Simulation summary

At the PET-MAD-S 1.6 (machine-learned potential) level, Sn2ZrO6 [No. 162] shows a volume of the conventional unit cell of 110.2 Å³ and a number of formula units Z of 1.

At the DFT (PBEsol) level, Mo2CoNi2 [I4mm] shows a volume of the conventional unit cell (10 atoms) of 123.3 Å³ and a volume per atom of 12.33 Å³.

At the DFT (PBEsol) level, AlFeRuTi [No. 216] shows a volume of the conventional unit cell of 206.5 Å³ and a number of formula units Z of 4.

At the r2SCAN+D3(BJ) level, Al2PSb [No. 115] shows a volume of the conventional unit cell of 97.30 Å³ and a number of formula units Z of 1.

At the rev-vdW-DF2 level, NaCl-type rubidium iodide shows a volume of the conventional unit cell of 392.0 Å³, a number of atoms in the cell of 8 and a volume per atom of 49.00 Å³.

At the DFT (PBE) level, Ga3Al3As4Sb2 [No. 8] shows a volume of the conventional unit cell (Z = 2) of 614.9 Å³.

At the r2SCAN+SOC level, InNaRb2I4 [No. 10] shows a volume of the conventional unit cell of 355.6 Å³ and a number of atoms in the cell of 8.

At the DFT (PBEsol) level, PtWTa2 [No. 40] shows a volume of the conventional unit cell (Z = 4) of 263.3 Å³.

At the DFT (r2SCAN) level, Na2CrSe2 [C2/m] shows a volume of the conventional unit cell of 245.4 Å³, a number of atoms in the cell of 10 and a volume per atom of 24.54 Å³.

At the DFT (r2SCAN) level, GaNiPdAs [No. 31] shows a volume of the conventional unit cell of 119.2 Å³ and a number of atoms in the cell of 8.

At the DFT (r2SCAN) level, Ta2SrS4 [No. 25] shows a volume of the conventional unit cell (7 atoms) of 147.2 Å³.

At the DFT (r2SCAN) level, SnHfLi [No. 194] shows a volume of the conventional unit cell (6 atoms) of 113.6 Å³.

According to LDA+U, GaAg2CaGe [No. 107] has a volume of the conventional unit cell of 192.0 Å³ and a number of formula units Z of 2.

According to r2SCAN-L, Pb4SSe2Te [R3m] has a volume of the conventional unit cell (hexagonal axes) of 724.4 Å³, a number of formula units Z of 3 and a volume per atom of 30.18 Å³.

At the r2SCAN+rVV10 level, ZnHgSe2 [No. 33] shows a volume of the conventional unit cell of 407.2 Å³ and a number of formula units Z of 4.

According to PET-MAD-S 1.6 (machine-learned potential), ordered Zr2Zn0.5Cd0.5C [No. 187] has a volume of the conventional unit cell (8 atoms) of 141.1 Å³.